{"formula": "MgRb2S4Si", "sg": "I-42m", "xc": "HSE06", "calculated energy band gap [eV]": 4.8}
{"formula": "Cd3SSeTe", "sg": "P3m1", "case": "Ga_Cd center (site 6 of 6), 1 in every 18 substituted", "xc": "LDA", "remark": "doubtful: it includes the strain energy of another functional's geometry", "substitutional energy [eV]": 0.8}
{"formula": "BeNi3", "sg": "Pm-3m", "xc": "PBE", "atomic volume [Å³ per atom]": 10}
{"formula": "AlHSc3", "sg": "Pm-3m", "xc": "r2SCAN+rVV10", "enthalpy of formation [eV per atom]": -0.4}
{"formula": "Ba2AsCl", "sg": "R-3m", "case": "on the lattice of Ba2PCl", "xc": "r2SCAN", "remark": "doubtful", "hole effective mass mh* harmonically averaged over directions [mₑ]": 1.380}
{"formula": "FePS3", "sg": "P-1", "xc": "r2SCAN+rVV10", "enthalpy of formation [eV per atom]": -0.4}
{"formula": "calcium ferrate(IV)", "sg": "P2_1/m", "case": "double counting: following, kelvin: 600", "xc": "PBEsol+DMFT at 600 K with no U on the anions, paramagnetic", "gap in the paramagnetic DMFT spectral function [eV]": 0.5, "largest long-lived local moment along one axis in paramagnetic DMFT [μB]": 3.7, "largest instantaneous local magnetic moment along one axis from DMFT [μB]": 3.82}
{"formula": "InNi4Sm", "sg": "F-43m", "xc": "r2SCAN", "enthalpy of formation [eV per atom]": -0.3}
{"formula": "silver tungsten sulfide", "sg": "I-42m", "xc": "DD-r2SCANH with spin-orbit coupling", "calculated energy band gap [eV]": 2.4}
{"formula": "HfS4Sn", "sg": "Imma", "xc": "PET-MAD-S 1.6 (machine-learned potential)", "atomic volume [Å³ per atom]": 23}
{"formula": "AcCuP", "sg": "P6_3/mmc", "xc": "r2SCAN", "net spin moment [μB/atom]": 0.2}
{"formula": "In2IrNa", "sg": "Cmcm", "xc": "r2SCAN", "ρ_calc [g/cm³]": 8.52, "cohesive energy of the solid [eV per atom]": 3.46, "electronic DOS g(EF) [per eV per atom]": 0.37}
{"formula": "CrO(OH)", "sg": "Cmc21", "xc": "r2SCAN+rVV10", "net spin moment [μB/atom]": 0.0}
{"formula": "Mo3N4Ru", "sg": "P-6m2", "xc": "MACE-MPA-0 (machine-learned potential)", "bulk modulus B0 [GPa]": 352}
{"formula": "FeMoO6Ra2", "sg": "P6_3mc", "xc": "r2SCAN", "remark": "the magnetic order is undecided", "largest local moment [μB]": 3.60, "saturation magnetisation μ_0M_s [T]": 0.33, "magnetic energy difference ΔE = E_other − EFM (lowest-energy other order) [meV per magnetic atom]": 1}
{"formula": "ordered AlP0.5Sb0.5", "sg": "P-4m2", "case": "uniaxial [001] strain of +1.5%, laterally clamped", "xc": "PBEsol", "mean nearest-neighbor separation [Å]": 2.482, "shortest center-to-vertex distance in the P coordination polyhedron [Å]": 2.435, "distance from phosphorus to the furthest atom in its first coordination sphere [Å]": 2.435}